Simulation summary

At the PBEsol level, HgZn3Se2Te2 (space group P3m1) (+3% uniaxial deformation along [11-20]) shows a lowest optical-branch frequency at the BZ center (negative for an imaginary mode) of 21.04 1/cm.
At the rVV10 level, C10HgMn2O10 (space group P-1) (+4.5% biaxial strain in the (010) plane, other dimensions held) shows a lowest optical-branch frequency at the BZ center (negative for an imaginary mode) of 36.41 1/cm.
At the r²SCAN+D3(BJ) level, GaPSe4 (space group P-42c) (pressurized to 1.5 GPa) shows a lowest optical-branch frequency at the BZ center (negative for an imaginary mode) of 52.96 1/cm.
According to MACE-MPA-0+D3(BJ) (machine-learned potential), rhombohedral aluminium carbide (space group R-3m) ([0001]–[11-20] shear strain: +1.8%) has a lowest optical-branch frequency at the BZ center (negative for an imaginary mode) of 162.4 1/cm.
According to PBEsol, magnesium orthogermanate (Mg2GeO4) (space group Fd-3m) (+1.2% uniaxial deformation along [001]) has a lowest optical-branch frequency at the BZ center (negative for an imaginary mode) of 199.9 1/cm, a κl,avg (300 K) of 29.25 W/(m K), a lattice thermal conductivity perpendicular to the c axis at 300 K of 29.61 W/(m K), a lattice contribution to the c-axis thermal conductivity at 300 K of 28.52 W/(m K) and an average κL at 300 K (isotopically pure) of 30.38 W/(m K).
According to PBEsol, V3N (space group P6322) (on the lattice of W3N) has a lowest optical-branch frequency at the BZ center (negative for an imaginary mode) of 114.1 1/cm.
According to HSE06, PdNiGe (space group P4/nmm) (biaxial ε∥ = +0.75%, (110) plane) has a lowest optical-branch frequency at the BZ center (negative for an imaginary mode) of 102.3 1/cm.
At the rVV10 level, rock-salt YN (space group Fm-3m) (+3.6% shear strain between [001] and [110]) shows a lowest optical-branch frequency at the BZ center (negative for an imaginary mode) of 174.8 1/cm.
At the PET-OMat-S (machine-learned potential) level, vuorelainenite (MnV2O4) (at the lattice parameters of ZnV2O4) shows a lowest optical-branch frequency at the BZ center (negative for an imaginary mode) of 160.5 1/cm.
According to PBEsol, ScPdP (space group F-43m) has a lowest optical-branch frequency at the BZ center (negative for an imaginary mode) of 229.3 1/cm and a birefringence Δn (ne − no) of 0.000.
At the PBEsol level, HfSiO4 (space group I41/amd) (at 20 GPa) shows a lowest optical-branch frequency at the BZ center (negative for an imaginary mode) of -27.49 1/cm.
At the PBEsol level, Zr6Sn2O (space group Fm-3m) shows a lowest optical-branch frequency at the BZ center (negative for an imaginary mode) of 43.43 1/cm.
At the PBEsol level, BaMg2SeS2 (space group Immm) shows a lowest optical-branch frequency at the BZ center (negative for an imaginary mode) of 48.88 1/cm, an orientationally averaged electronic relative permittivity εr,∞ of 5.541 and a directionally averaged long-wavelength refractive index of 2.354.
At the SevenNet-l3i5 (machine-learned potential) level, MgHgZnCdTe4 (space group Cm) shows a lowest optical-branch frequency at the BZ center (negative for an imaginary mode) of 21.81 1/cm.
According to r2SCAN, Ag3TaTe4 (space group P-43m) has a lowest optical-branch frequency at the BZ center (negative for an imaginary mode) of 36.20 1/cm, a κl,avg (300 K) of 2.477 W/(m K) and an average κL at 300 K (isotopically pure) of 2.488 W/(m K).
At the PET-OMAD-S (machine-learned potential) level, Ni2In3 (space group P-3m1) (+2% biaxial strain in the (11-20) plane) shows a lowest optical-branch frequency at the BZ center (negative for an imaginary mode) of 99.97 1/cm.
According to PET-OMAD-S (machine-learned potential), Rb2CaMgSb2 (space group P-4m2) has a lowest optical-branch frequency at the BZ center (negative for an imaginary mode) of 58.37 1/cm, a κl,avg (300 K) of 1.320 W/(m K), a lattice thermal conductivity perpendicular to the c axis at 300 K of 1.512 W/(m K), a lattice contribution to the c-axis thermal conductivity at 300 K of 0.936 W/(m K) and an average κL at 300 K (isotopically pure) of 1.334 W/(m K).
At the r2SCAN level, LaYO2Te (space group I4mm) shows a lowest optical-branch frequency at the BZ center (negative for an imaginary mode) of 69.36 1/cm, a κl,avg (300 K) of 6.300 W/(m K), a lattice thermal conductivity perpendicular to the c axis at 300 K of 7.924 W/(m K) and an average κL at 300 K (isotopically pure) of 6.400 W/(m K).
According to PBEsol, orthorhombic Ga2Se3 (space group Imm2) has a lowest optical-branch frequency at the BZ center (negative for an imaginary mode) of 45.06 1/cm, a κl,avg (300 K) of 5.481 W/(m K) and an average κL at 300 K (isotopically pure) of 5.630 W/(m K). Experiment gives Ga2Se3 (sphalerite, F-43m) a thermal conductivity of 0.51 W/(m K) (300 K, lattice part).
According to SevenNet-l3i5 (machine-learned potential), Pb4SnS3Se2 (space group Imm2) (-1% biaxial strain in the (100) plane) has a lowest optical-branch frequency at the BZ center (negative for an imaginary mode) of -109.6 1/cm.
At the PET-OMat-S (machine-learned potential) level, BaRuCoO5 (space group C2/c) shows a lowest optical-branch frequency at the BZ center (negative for an imaginary mode) of -103.2 1/cm.
At the SG4 level, AgCuCoSn (space group Pmmm) ([010]–[100] shear strain: +3%) shows a lowest optical-branch frequency at the BZ center (negative for an imaginary mode) of 82.37 1/cm.
According to SevenNet-0 (machine-learned potential), lanthanum orthoniobate (LaNbO4) (space group P4/nbm) has a lowest optical-branch frequency at the BZ center (negative for an imaginary mode) of 39.76 1/cm.
According to PBEsol, Mg3Zn2O5 (space group I4/mmm) (pressurized to 6 GPa) has a lowest optical-branch frequency at the BZ center (negative for an imaginary mode) of 113.2 1/cm, a κl,avg (300 K) of 17.73 W/(m K), a lattice thermal conductivity perpendicular to the c axis at 300 K of 19.80 W/(m K) and an average κL at 300 K (isotopically pure) of 18.28 W/(m K).